Calculated properties

With SCAN+rVV10, we obtain for CdZn3SSe3 [P3m1] a cell volume V of 183.4 Å³ and a number of formula units Z of 1.

Calculations on beta-NbPt3 with r2SCAN meta-GGA yield a unit cell volume of 250.7 Å³ and a number of formula units Z of 4.